Simulation summary

compound	space group	theory	remark	total magnetic moment per formula unit [Bohr magnetons]
Al<sub>2</sub>HfGe	I4/mmm	DFT-r2SCAN	-	0.00
tetragonal AgCs<sub>2</sub>F<sub>4</sub>	-	DFT-r2SCAN	-	1.00
Ir<sub>5</sub>Sr<sub>3</sub>Te<sub>13</sub>	C2/m	DFT-r2SCAN	-	0.00
FeSi-type MnSi	-	HSE06+D3	in its own antiferromagnetic order	0.00
VAl<sub>2</sub>LiN<sub>4</sub>	Pmn2<sub>1</sub>	DFT-r2SCAN	-	0.00
Ni2CoTaO6	R3	PBEsol+SOC	another spin order may be lower	3.97
SnInNaSe<sub>4</sub>	I-4	r2SCAN+rVV10	-	0.00
CrZr<sub>6</sub>As<sub>2</sub>	P-62m	DFT-r2SCAN	-	2.51
SnMg<sub>22</sub>Te<sub>24</sub>	P1	r2SCAN+rVV10	-	0.00
Ni<sub>3</sub>Co<sub>3</sub>Ru	R3m	DFT-r2SCAN	another spin order may be lower	8.45
LuNi5Sn	Pnma	DFT-r2SCAN	-	1.14
VTi<sub>3</sub>S<sub>6</sub>Se<sub>2</sub>	P3m1	DFT-r2SCAN	another spin order may be lower	0.92
CaMnFeGe2	I-4m2	r2SCAN+SOC	other calculations of this phase find no net moment	4.07
ZnPt<sub>2</sub>Co	P4mm	AM05+SOC	another spin order may be lower	1.81
Ir<sub>3</sub>YB<sub>2</sub>	P6/mmm	DFT-r2SCAN	-	0.00
BeMgH<sub>4</sub>	I-4	r2SCANh	-	0.00